## orthorhombic CaB4 (space group #62)
r2SCAN results
cell volume V: 196.8 Å³
number of atoms in the cell: 20

## BaNi3 (space group R-3m)
LDA results
volume of the unit cell (hexagonal axes): 215.6 Å³
number of formula units Z: 3

## LiHgB2C2 (space group P-3m1)
r2SCAN+D3(BJ)-ATM results
volume of the unit cell: 62.46 Å³
number of atoms in the cell: 6

## orthorhombic La4Ba3Ge13 (space group #63)
r2SCAN results
unit-cell volume: 2092 Å³
number of atoms in the cell: 80

## LiHoW2O8 (space group P2/c)
r2SCAN results
conventional cell volume: 288.5 Å³
number of atoms in the cell: 24

## cubic Al4Ni3Cu (space group #229)
LDA results
unit cell volume (Z = 2): 184.1 Å³

## tetragonal VTiSbO6 (space group #113)
r2SCAN+U results
volume of the unit cell (18 atoms): 195.7 Å³
volume per atom: 10.87 Å³

## rhombohedral NbCu3SeS3 (space group #160)
PBE results
volume of the unit cell (hexagonal axes): 522.3 Å³
number of atoms in the cell: 24

## triclinic ordered LaSe0.75S1.25 (space group #1)
PET-OMAD-S (machine-learned potential) results
volume of the conventional unit cell: 286.1 Å³
number of atoms in the cell: 12

## monoclinic AlZnNi3Ca (space group #10)
PBEsol results
cell volume V (6 atoms): 87.19 Å³
volume per atom: 14.53 Å³

## lonsdaleite Si
SCAN results
unit-cell volume (4 atoms): 79.94 Å³

## PbVO3Cl (space group Pnma)
optB86b-vdW results
cell volume (Z = 4): 379.9 Å³